Simulation summary

Compound; System; Method; Remark; Result
pyrite-type MgO2; missing O atom; DD-RSH-CAM; -; "transition level above valence band (0/-1) 5.15 eV; transition level below conduction band (0/-1) 4.13 eV; transition level above valence band (-1/-2) 5.88 eV; transition level below conduction band (-1/-2) 3.40 eV"
m-O2Zr; P dopant on an O site, Wyckoff 4e, x = 0.43, y = 0.17, z = 0.66; DD-RSH-CAM; further charges may be stable; "transition level above valence band (+3/+1) 3.72 eV; transition level below conduction band (+3/+1) 2.56 eV; transition level above valence band (+1/-1) 4.21 eV; transition level below conduction band (+1/-1) 2.06 eV"